1. Al6Ca10Ge9 (R-3m, no. 166), V_{Ca} (q = 0) defect, Wyckoff position 18h (0.1, 0.9, 0.25), in the Ca-rich limit: r²SCAN formation energy before geometry optimization 2.41 eV, ΔM_net 0.0 μB
2. film of tetragonal AlInAs2(100) [zincblende (110)] on hexagonal molybdenum ditelluride (0001), coincidence cell 2: r2SCAN+rVV10 work per unit area to separate the interface into two free surfaces 0.252 J/m^2, minimum interfacial distance 3.48 angstrom, interface dipole potential step ΔV 0.0805 eV